Computed values

[r2SCAN with spin–orbit coupling] GeAsP (C2, #5): SOC-corrected r2SCAN band gap = 1.69 eV
[r2SCAN with spin–orbit coupling] Ba2AuP (Fm-3m, #225): SOC-corrected r2SCAN band gap = 0.83 eV